Simulation summary

Crystal  Symmetry  Theory  Result
SrLa2ZrO6  R3  r2SCAN  unit-cell volume (hexagonal axes, Z = 3) 481.3 Å³
CuPt-ordered In0.5Ga0.5P  #160  r2SCAN  volume of the unit cell (hexagonal axes) 275.5 Å³; number of atoms in the cell 12; volume per atom 22.95 Å³
monoclinic InYS3  #11  r2SCANh  volume of the conventional unit cell (Z = 2) 277.5 Å³; volume per atom 27.75 Å³
hexagonal perovskite MgBa3Sb2O9  -  r2SCANh  cell volume 426.6 Å³; number of formula units Z 2; volume per atom 14.22 Å³
tetragonal ordered Hf0.4Zr0.6Se2  #139  PBE  cell volume V 712.9 Å³; number of atoms in the cell 30; volume per atom 23.76 Å³
hexagonal Rb2Te (rubidium telluride)  #194  r2SCAN  unit cell volume 256.8 Å³; number of atoms in the cell 6; volume per atom 42.80 Å³
tetragonal HfTeF2  #123  WC  volume of the conventional unit cell 93.62 Å³; number of atoms in the cell 4
SrCaO2  P-4m2  MACE-MPA-0 (machine-learned potential)  conventional cell volume (4 atoms) 81.96 Å³
tetragonal Sn2BaO5  #119  r2SCAN  unit cell volume 2222 Å³; number of formula units Z 20; volume per atom 13.89 Å³
orthorhombic Pt5Mn  #65  PET-OMat-S (machine-learned potential)  cell volume (Z = 2) 183.9 Å³
FeScTaO5  Cmc21  r2SCAN+U  unit cell volume (32 atoms) 411.8 Å³
monoclinic TeS2 (tellurium disulfide)  #5  r2SCAN+rVV10  conventional cell volume 161.8 Å³; number of formula units Z 2
TiGe2O6  C2/c  r2SCAN  cell volume (Z = 4) 464.6 Å³
orthorhombic Zr6PtN4  #63  r2SCAN  volume of the unit cell (Z = 4) 633.2 Å³
Li2TeF6  P-31m  LDA+U  unit cell volume (9 atoms) 98.89 Å³
orthorhombic Mn2NiLaN3  #71  r2SCAN  cell volume (Z = 8) 668.1 Å³